DFT results

[r2SCAN+rVV10] cubic RhSi(110)/cubic GaN(110) interface: minimum atom–atom distance between film and substrate = 1.74 angstrom, interface dipole (ID) = 0.57 eV
[r2SCAN+rVV10] tetragonal Zr₃Te(101)/monoclinic Ag₂SiS₃(101̄) interface: minimum atom–atom distance between film and substrate = 2.45 angstrom, interface dipole (ID) = -1.53 eV
[r2SCAN+rVV10] hexagonal WN(101̄2)/defect chalcopyrite ZnAl₂Se₄(100) interface: minimum atom–atom distance between film and substrate = 2.53 angstrom, interface dipole (ID) = -1.40 eV
[r2SCAN+rVV10] tetragonal MoO₂(100)/rhombohedral CuInO₂(112̄0) interface: minimum atom–atom distance between film and substrate = 2.01 angstrom, interface dipole (ID) = 1.04 eV
[r2SCAN+rVV10] Fm-3m Ag(110) on P3121 AlPO4(10-10), fit 2: minimum atom–atom distance between film and substrate = 2.33 angstrom
[r2SCAN+rVV10] Pm-3m SrZrO3(110) on Pn-3m Cu2O(110): minimum atom–atom distance between film and substrate = 1.79 angstrom
[r2SCAN+rVV10] hexagonal Mg(0001)/rhombohedral Fe₂O₃(0001) interface: minimum atom–atom distance between film and substrate = 1.96 angstrom, interface dipole (ID) = 0.451 eV
[r2SCAN+rVV10] β-PbF₂(110)/cubic Y₃Al₅O₁₂(110) interface: minimum atom–atom distance between film and substrate = 1.72 angstrom
[r2SCAN+rVV10] cementite-type Cr₃C(011)/tetragonal Cu₂HgGeS₄(110) interface: minimum atom–atom distance between film and substrate = 2.19 angstrom, interface dipole (ID) = -1.12 eV
[r2SCAN+rVV10] tetragonal NbP(103)/cubic Lu₂O₃(110) interface: minimum atom–atom distance between film and substrate = 2.07 angstrom, interface dipole (ID) = 2.33 eV
[r2SCAN+rVV10] hexagonal Tb(101̄0)/cubic CdS(110) interface: minimum atom–atom distance between film and substrate = 2.62 angstrom, interface dipole (ID) = -0.97 eV
[r2SCAN+rVV10] L12 VRh₃(100)/trigonal Si₃N₄(101̄0) interface: minimum atom–atom distance between film and substrate = 1.84 angstrom, interface dipole (ID) = -1.26 eV